Ti6ZrN7 (R-3m) | r2SCAN+rVV10 | unit cell volume (hexagonal axes, Z = 3): 413.5 Å³
GeSiN2O (P2_1) | PBE | unit cell volume (Z = 2): 131.9 Å³
Cu2MoRu (P4/mmm) | r2SCAN | unit cell volume (4 atoms): 52.46 Å³
BaSrNBr (R-3m) | PET-MAD-S 1.6+D3(BJ) (machine-learned potential) | unit cell volume (hexagonal axes): 634.5 Å³ | number of formula units Z: 6
GaNaF4 (C2) | r2SCAN | unit cell volume (Z = 6): 529.9 Å³
tricopper silicide (Cu3Si) (Pmm2) | r2SCAN | unit cell volume: 46.87 Å³ | number of formula units Z: 1
RuCo2GeSi2 (P4mm) | HISS | unit cell volume (Z = 1): 68.70 Å³
SnMg4SiO8 (C2/m) | PBE | unit cell volume (28 atoms): 305.9 Å³
Rb2Na2Li2SbP (Pm) | PBEsol | unit cell volume: 250.4 Å³ | number of formula units Z: 1
NiMo2P (P2_1/m) | r2SCAN | unit cell volume (8 atoms): 106.0 Å³ | volume per atom: 13.25 Å³
germanium (Ge) | rev-vdW-DF2 | unit cell volume: 191.5 Å³ | number of atoms in the cell: 8
Pt2Ti2S3Se5 (Pm) | r2SCAN+D3(BJ) | unit cell volume: 250.1 Å³ | number of formula units Z: 1
Zn2Pb2S3Se (P3m1) | SCAN | unit cell volume (8 atoms): 214.8 Å³ | volume per atom: 26.85 Å³
AlIn4Y5 (P4/mmm) | r2SCAN | unit cell volume: 258.6 Å³ | number of formula units Z: 1
ZnTiF6 (R-3) | r2SCAN+U | unit cell volume (hexagonal axes): 310.8 Å³ | number of atoms in the cell: 24
AlCuOS (P2_1/c) | r2SCAN | unit cell volume (16 atoms): 246.4 Å³
Zr4C2AsO (R-3m) | r2SCAN | unit cell volume (hexagonal axes): 348.4 Å³ | number of atoms in the cell: 24 | volume per atom: 14.52 Å³
6H-perovskite ZnBa3Sb2O9 | B3LYP | unit cell volume: 447.3 Å³ | number of formula units Z: 2
Ru2W2NbTa3 (Pmm2) | r2SCAN+rVV10 | unit cell volume: 129.2 Å³ | number of atoms in the cell: 8
MoZrC (I4_1md) | r2SCAN | unit cell volume: 177.7 Å³ | number of formula units Z: 4
AuAg3Cs6I2 (C2) | HSE06 | unit cell volume (24 atoms): 1409 Å³
FeSrBa4Sb2O12 (I4/mmm) | r2SCAN+U | unit cell volume: 599.6 Å³ | number of formula units Z: 2
MoAgO3 (F-43m) | r2SCAN | unit cell volume: 1109 Å³ | number of atoms in the cell: 80
InRhIrTi (I-4m2) | r2SCAN | unit cell volume (8 atoms): 124.7 Å³ | volume per atom: 15.58 Å³